Task: estimate the r2SCAN meta-GGA result for Ca2MgIr2In3 [Cm].
Answer: calcium 3d density of states at the Fermi energy per eV per calcium atom 0.27, iridium 5d density of states at the Fermi energy per eV per iridium atom 0.50, indium 5s density of states at the Fermi energy per eV per indium atom 0.057 and indium 5p density of states at the Fermi energy per eV per indium atom 0.48